DFT results

Compound, Space group, Theory, Remark, Result
rhombohedral LaAu₃O₃, R3̄c, DFT (r2SCAN), -, "conventional cell volume (hexagonal axes, 42 atoms) 761.0 Å³"
tetragonal PtNi₄Al₅, P4/m, EAM (force field), doubtful: it relaxed to a cell whose proportions differ from the given one's by over 8%, conventional cell volume (Z = 1) 137.2 Å³; volume per atom 13.72 Å³
orthorhombic NbGe, Immm, PET-MAD-S 1.6 (machine-learned potential), -, volume of the unit cell (8 atoms) 139.7 Å³
trigonal samarium oxysulfide, P3̄m1, DFT (PBEsol), -, unit-cell volume (Z = 1) 84.77 Å³; volume per atom 16.95 Å³
orthorhombic Ti₂MoGe₆, C222, DFT (PBEsol), -, unit-cell volume 273.6 Å³; number of atoms in the cell 18; volume per atom 15.20 Å³
hexagonal CsZnP, P6̄m2, r2SCAN0+SOC, -, cell volume V (Z = 1) 84.67 Å³; volume per atom 28.22 Å³
rhombohedral In₄P₃Sb, R3m, hybrid DFT (HSE06), -, unit cell volume (hexagonal axes) 668.7 Å³; number of formula units Z 3; volume per atom 27.86 Å³
trigonal W₂Mo₂SSe₇, P3m1, PBE+D3(BJ), -, volume of the conventional unit cell 233.7 Å³; number of atoms in the cell 12; volume per atom 19.47 Å³
Sr2SnZrO6, Fm-3m, WC, -, unit cell volume (40 atoms) 554.9 Å³
monoclinic WV₂S₅Te, Cm, r2SCAN+D3(BJ), -, cell volume V (Z = 2) 341.1 Å³; volume per atom 18.95 Å³
tetragonal ZnRuAs, P4/nmm, DFT (r2SCAN), -, cell volume V 95.02 Å³; number of formula units Z 2
tetragonal MgTaRu₂, P4/mmm, DFT (r2SCAN), -, unit-cell volume 61.24 Å³; number of atoms in the cell 4